Computed values

## tetragonal GaNiCoV (space group I-4m2)
DFT (r2SCAN) results
volume magnetization μ0M: 0.72 T
spin polarization at the Fermi level: 86 %

## monoclinic Y5Si4 (space group P21/c)
DFT (r2SCAN) results
volume magnetization μ0M: 0.068 T
spin polarization at the Fermi level: 21 %

## Ni6RuPt5 (space group Immm)
DFT (r2SCAN) results
volume magnetization μ0M: 0.66 T
spin polarization at the Fermi level: -61 %

## triclinic WTlF6 (space group P-1)
r2SCAN+U results
volume magnetization μ0M: 0.090 T